DFT results

HfHgSe$_{2}$ (R$\bar{3}$m, rhombohedral) by SCAN → unit cell volume (hexagonal axes) 367.8 Å³, number of atoms in the cell 12, volume per atom 30.65 Å³
Dy$_{3}$Co$_{6}$Si$_{2}$ (Im$\bar{3}$m, cubic) by PBE → unit cell volume 661.3 Å³, number of formula units Z 4
SnPbTi$_{2}$O$_{6}$ (I4mm, tetragonal) by SCAN → unit cell volume 263.4 Å³, number of formula units Z 2, volume per atom 13.17 Å³
Zn$_{2}$SiS$_{4}$ (I$\bar{4}$2m, tetragonal) by PBE → unit cell volume 298.2 Å³, number of formula units Z 2
Mn$_{2}$FeNiGe$_{2}$ (P2$_{1}$/m, monoclinic) by r2SCAN → unit cell volume 160.1 Å³, number of atoms in the cell 12
NiCo$_{3}$Si$_{8}$ (Cmmm, orthorhombic) by LDA → unit cell volume 294.4 Å³, number of atoms in the cell 24
SrIn$_{2}$CrF$_{8}$ (P$\bar{1}$, triclinic) by r2SCAN+U → unit cell volume (Z = 1) 180.7 Å³, volume per atom 15.06 Å³
Ti2MoWGe4Si4 (C222) by r2SCAN → unit cell volume (24 atoms) 349.8 Å³